Task: estimate the GGA-PBEsol result for B$_{4}$TiV in P6/mmm, no. 191.
Answer: bulk resistivity at room temperature 7.4 μΩ cm

Q: What does rev-vdW-DF2 give for BP in P-6m2 (remark: doubtful)?
A: The directionally averaged hole effective mass (harmonic mean) is 0.324 mₑ.

Task: estimate the Boltzmann equation in PET-MAD, on a structure that the potential relaxed and DFT didn't result for MgNb$_{2}$O$_{4}$ in Pm, no. 6 (temperature: 300, grain: 20).
Answer: proportion of lattice thermal conductivity due to interband phonon tunnelling at room temperature (Boltzmann transport, machine-learned interatomic potential) 0.0 %, four-phonon scattering fraction for heat-carrying phonons at room temperature (BTE, MLIP) 4 %, mean free path above which phonons carry half of the heat at room temperature (Boltzmann transport, machine-learned potential) 49.0 nm and average lattice thermal conductivity at room temperature for a grain size of 20 nm (BTE, machine-learning potential) 8.4 W m⁻¹ K⁻¹

Task: estimate the r²SCAN+U result for Ac$_{2}$NiO$_{6}$V in R-3, no. 148.
Answer: largest local moment 1.68 Bohr magnetons, magnetic polarization J 0.28 T and energy advantage of parallel spin alignment over the best alternative arrangement 9 meV per magnetic atom